Mn2FeO3F (space group No. 166)
functional: r2SCAN+U
conventional cell volume (hexagonal axes): 494.3 Å³
number of atoms in the cell: 42
volume per atom: 11.77 Å³

ordered YPt2In0.5Al0.5 (space group No. 164)
functional: PET-MAD-S 1.6 (machine-learned potential)
unit-cell volume (8 atoms): 156.0 Å³
volume per atom: 19.50 Å³

GeSi2 (space group I-4m2)
functional: GFN1-xTB (tight binding)
unit cell volume (Z = 4): 272.9 Å³

YBe2C4 (space group No. 63)
functional: DFT-PBEsol
unit-cell volume: 338.8 Å³
number of atoms in the cell: 28

Y2Pt4CdGa (space group No. 164)
functional: PET-OMat-S (machine-learned potential)
cell volume V (8 atoms): 158.4 Å³

MnFe2Ni9 (space group P-3m1)
functional: revTPSS
conventional cell volume: 128.4 Å³
number of formula units Z: 1

FrHO (space group No. 36)
functional: r2SCAN+D3(BJ)+SOC
unit cell volume (12 atoms): 233.3 Å³
volume per atom: 19.44 Å³

Li7Fe6O12F (space group No. 148)
functional: r2SCAN+U
volume of the conventional unit cell (hexagonal axes, Z = 3): 692.6 Å³